monoclinic HfO2, nearest-neighbor Nb_Hf–Y_Hf pair by PBE0 => pair binding energy (Nb_Hf^+1 + Y_Hf^0 -> (Nb_Hf-Y_Hf)^+1, positive = bound) 0.16 eV, pair binding energy (Nb_Hf^+1 + Y_Hf^-1 -> (Nb_Hf-Y_Hf)^0, positive = bound) 0.34 eV, pair binding energy (Nb_Hf^0 + Y_Hf^-1 -> (Nb_Hf-Y_Hf)^-1, positive = bound) 0.07 eV, pair binding energy (Nb_Hf^-1 + Y_Hf^-1 -> (Nb_Hf-Y_Hf)^-2, positive = bound) -0.17 eV